Al2GaTe3 in C2/m; r2SCAN+rVV10; conduction-band effective mass: 0.30 m0
Pt5W in P-62m; EAM (force field); lowest Γ-point phonon frequency excluding acoustic modes (imaginary reported as negative): 51.78 cm-1
Li2PuAt6 in P-31m; r2SCAN+rVV10; magnetic moment per atom: 0.0 μB per atom
MnCl4 in C2/c, neutral Mn vacancy, 30-atom cell; HSE06; theoretical energy gap between occupied and unoccupied states: 0.508 eV; net magnetic moment of the simulation cell (spin only): 13 Bohr magnetons; largest single-site spin moment (m_max): 3.141 Bohr magnetons